| formula | symmetry | case | method | remark | result |
|---|---|---|---|---|---|
| gamma-TeO2 | P212121 | interstitial Cu | r²SCAN with HSE06 band edges | - | transition level below conduction band (+3/+2) 3.94 eV; transition level above valence band (+2/+1) 1.52 eV; transition level below conduction band (+2/+1) 2.72 eV; transition level above valence band (+1/-1) 3.18 eV; transition level below conduction band (+1/-1) 1.07 eV |
| monoclinic GeTa₂O₆ | Cc | nitrogen-on-oxygen substitution, Wyckoff site 4a, x = 0.42, y = 0.42, z = 0.08 | r²SCAN with HSE06 band edges | - | transition level below conduction band (+3/+2) 2.87 eV; transition level above valence band (+2/+1) 0.57 eV; transition level below conduction band (+2/+1) 2.73 eV; transition level above valence band (0/-1) 1.17 eV; transition level below conduction band (0/-1) 2.13 eV |
| orthorhombic MgPd₂PtO₆ | Cmmm | interstitial oxygen | r²SCAN with HSE06 band edges | further charges may be stable | transition level below conduction band (+2/0) 0.48 eV |
| orthorhombic MgGeN2 | Pna21 | Ge on N's site, site 4a at 0.1 0.14 0.41 | DD-RSH-CAM | further charges may be stable | transition level below conduction band (+3/+2) 3.43 eV; transition level above valence band (+2/+1) 1.44 eV; transition level below conduction band (+2/+1) 3.41 eV; transition level above valence band (+1/0) 1.90 eV; transition level below conduction band (+1/0) 2.96 eV; transition level above valence band (0/-1) 3.30 eV |
| monoclinic TiSn₉O₂₀ | C2/m | antimony-on-tin substitution, Wyckoff position 4i (0.4, 0, 0.9) | DD-RSH-CAM | - | transition level below conduction band (+1/0) 0.02 eV |
| monoclinic strontium metavanadate (SrV₂O₆) | C2/m | silicon-on-vanadium substitution | r²SCAN with HSE06 band edges | The perfect crystal gains by a distortion that a defect or a carrier set off in another calculation, so it is probably unstable at 0 K, and these numbers are for the undistorted form | transition level below conduction band (+2/+1) 3.32 eV; transition level above valence band (+1/-1) 1.66 eV; transition level below conduction band (+1/-1) 2.33 eV |
| orthorhombic Th₂Se₅ | Pbcn | bromine-on-selenium substitution, on the 4c site with fractional coordinates (0, 0.75, 0.25) | r²SCAN with HSE06 band edges | further charges may be stable | transition level below conduction band (+1/0) 0.00 eV |
| beta-tin monosulfide | Cmcm | sulfur vacancy defect | r²SCAN+rVV10 with HSE06 band edges | further charges may be stable; By its imaginary polar vibration the perfect crystal would distort at 0 K, and these numbers are for the undistorted form | transition level below conduction band (+2/0) 0.40 eV |